Calculated properties

Formula, Symmetry, Functional, Result
S12A7, "I-4, tetragonal", "the study of doping limits (r2SCAN, against HSE06's band edges)", "n-type doping limit below the CBM -0.38 eV; Fermi-level limit for hole doping, measured upward from the top of the valence band 1.15 eV; lower of the n-type and p-type doping limits -0.38 eV"
zinc-blende cadmium selenide, "F-43m, cubic", "the study of doping limits (r2SCAN, against HSE06's band edges)", "n-type doping limit below the CBM -1.00 eV; Fermi-level limit for hole doping, measured upward from the top of the valence band -0.16 eV"
zinc-blende Ge0.5Si0.5, -, "the study of doping limits (r2SCAN, against HSE06's band edges)", "n-type doping limit below the CBM -0.68 eV; Fermi-level limit for hole doping, measured upward from the top of the valence band -1.50 eV; lower of the n-type and p-type doping limits -1.50 eV"
CaAl2Si2-type BaMg2As2, -, "the study of doping limits (r2SCAN+rVV10, against HSE06's band edges)", "n-type doping limit below the CBM -0.71 eV; Fermi-level limit for hole doping, measured upward from the top of the valence band -0.05 eV; lower of the n-type and p-type doping limits -0.71 eV"
MgHg2S3, "Imm2, orthorhombic", "the study of doping limits (r2SCAN+rVV10, against HSE06's band edges)", "n-type doping limit below the CBM -0.34 eV; Fermi-level limit for hole doping, measured upward from the top of the valence band 0.31 eV"
La3Cu3Sb4, "I-43d, cubic", "the study of doping limits (r2SCAN, against HSE06's band edges)", "n-type doping limit below the CBM 0.06 eV; Fermi-level limit for hole doping, measured upward from the top of the valence band -0.56 eV; lower of the n-type and p-type doping limits -0.56 eV"
BeGeAs2, "I-42d, tetragonal", "the study of doping limits (r2SCAN, against HSE06's band edges)", "n-type doping limit below the CBM 0.136 eV; Fermi-level limit for hole doping, measured upward from the top of the valence band -0.46 eV"